DFT results

compound & space group & theory & result & expt. \\
\hline
β-CuI & P3̄m1 & r²SCAN+rVV10 & density 6.02 g/cm³; cohesive energy 2.95 eV/atom & CuI (F-43m): cohesive energy = 2.65 eV per atom; CuI (marshite, F-43m): density = 5.68 g/cm³ (measured specific gravity) \\
(C₆O₂Cl₄)(Cl₂) & P2₁/c & r²SCAN+D4 & density 2.06 g/cm³; energy above competing phases 221 meV/atom & - \\
Se₂S & C2 & rev-vdW-DF2 & density 4.29 g/cm³; energy above competing phases 29 meV/atom & - \\
Ba-Cd-Pb compound Ba₂CdPb & Fm3̄m & r²SCAN+rVV10 & density 6.55 g/cm³; energy above competing phases 7 meV/atom; cohesive energy 2.83 eV/atom; states at Fermi level 0.11 per eV per atom & - \\
EuCO3 & P63mc & r²SCAN+rVV10 & density 5.61 g/cm³; energy above competing phases 31 meV/atom; cohesive energy 6.14 eV/atom & - \\
Li2Ni3RuO8 & Pm & r²SCAN+U & density 5.21 g/cm³; energy above competing phases 79 meV/atom; states at Fermi level 0.19 per eV per atom & - \\
TlAuF₄ (thallium gold fluoride) & I4/mcm & r²SCAN+rVV10 & density 7.48 g/cm³; energy above competing phases 83 meV/atom; cohesive energy 3.17 eV/atom & - \\
Ga₂O₃ (gallium oxide) & Cc & r²SCAN & density 6.04 g/cm³; cohesive energy 4.90 eV/atom & Ga2O3 (C2/m): cohesive energy = 4.94 eV per atom (heats of formation); Ga2O3 (α (corundum), R-3c): density = 6.4762 g/cm³ (297 K, X-ray density) \\
Li₄GeO₃(O₂) & Pmn2₁ & r²SCAN & density 3.58 g/cm³; energy above competing phases 137 meV/atom; cohesive energy 4.24 eV/atom & - \\
MgTiN₂ (magnesium titanium nitride) & Pnma & GGA-PBE & density 3.57 g/cm³; energy above competing phases 23 meV/atom; cohesive energy 5.62 eV/atom & - \\
BaCrTeO₆ & C2 & r²SCAN+U & density 5.16 g/cm³; energy above competing phases 19 meV/atom & - \\
YRh₂B₂ (yttrium rhodium boride) & Fddd & r²SCAN & density 7.37 g/cm³; energy above competing phases 15 meV/atom; cohesive energy 6.24 eV/atom; states at Fermi level 0.39 per eV per atom & - \\
Zn₃CoScO₆ (zinc cobalt scandium oxide) & R3m & r²SCAN+U & density 5.26 g/cm³; energy above competing phases 81 meV/atom & - \\
Li3In & Fm-3m & r²SCAN & density 3.07 g/cm³; energy above competing phases 9 meV/atom; cohesive energy 2.07 eV/atom; states at Fermi level 0.37 per eV per atom & - \\
NaMnCl₃ (sodium manganese chloride) & R3c & r²SCAN+U+rVV10 & density 2.71 g/cm³; energy above competing phases 17 meV/atom & NaMnCl3 (ilmenite type, R-3): density = 2.62 g/cm³ (293 K, immersion in toluene) \\
PtGeTe & P2₁3 & r²SCAN+D4 & density 10.63 g/cm³; energy above competing phases 26 meV/atom & - \\
LiAg₂SbS₃ & Cc & r²SCAN+rVV10 & density 4.75 g/cm³; cohesive energy 3.30 eV/atom & - \\
Ba₂Zn₂I (barium zinc iodide) & R3̄m & r²SCAN+rVV10 & density 5.14 g/cm³; energy above competing phases -64 meV/atom; cohesive energy 2.69 eV/atom; states at Fermi level 0.54 per eV per atom & - \\
Mn-Cu-Au-Al compound Mn₃Cu₄Au₂Al₃ & P3̄m1 & r²SCAN & density 8.79 g/cm³; energy above competing phases 46 meV/atom; cohesive energy 3.84 eV/atom; states at Fermi level 0.33 per eV per atom & - \\
Cs₂(ClO₄)₂·H₂O & P1 & r²SCAN+rVV10 & density 3.30 g/cm³; energy above competing phases 37 meV/atom; cohesive energy 3.14 eV/atom & - \\
SrLaCoO₄ (strontium lanthanum cobalt oxide) & C2/m & r²SCAN+U & density 6.36 g/cm³; energy above competing phases -18 meV/atom & - \\
LiScTiO4 & I-4m2 & r²SCAN & density 3.64 g/cm³; cohesive energy 6.34 eV/atom & - \\
AcAlF₆ (actinium aluminum fluoride) & P4/nmm & r²SCAN+rVV10 & density 5.21 g/cm³; energy above competing phases 165 meV/atom; cohesive energy 5.72 eV/atom & - \\
BaLaZn2Sn2 & P-3m1 & r²SCAN & density 6.16 g/cm³; energy above competing phases 15 meV/atom; cohesive energy 3.26 eV/atom; states at Fermi level 0.48 per eV per atom & - \\
Ti-Nb-Os compound TiNb₂Os₃ & P2/m & r²SCAN & density 14.30 g/cm³; energy above competing phases 27 meV/atom; cohesive energy 7.39 eV/atom; states at Fermi level 0.48 per eV per atom & - \\
K2SiSe3 & C2/m & r²SCAN & density 3.05 g/cm³; cohesive energy 3.46 eV/atom & - \\
Tl2CoI4 & P21 & r²SCAN+U+rVV10 & density 5.97 g/cm³; energy above competing phases -4 meV/atom & - \\
LaAuGe (lanthanum gold germanide) & P6̄m2 & r²SCAN & density 9.37 g/cm³; cohesive energy 4.69 eV/atom; states at Fermi level 0.613 per eV per atom & - \\
NaF·3H₂O & Cm & r²SCAN+rVV10 & density 1.82 g/cm³; cohesive energy 3.62 eV/atom & - \\
Na-Pb compound NaPb₃ & Pm3̄m & GGA-PBE & density 8.82 g/cm³; energy above competing phases -17 meV/atom; cohesive energy 2.59 eV/atom; states at Fermi level 0.57 per eV per atom & - \\
SrMn₂P₂ (strontium manganese phosphide) & P3̄m1 & r²SCAN+rVV10 & density 4.13 g/cm³; energy above competing phases -120 meV/atom; cohesive energy 4.17 eV/atom & - \\
NiOsSe₄ (nickel osmium selenide) & P2₁/c & r²SCAN & density 8.65 g/cm³; energy above competing phases 8 meV/atom; cohesive energy 4.10 eV/atom; states at Fermi level 0.05 per eV per atom & - \\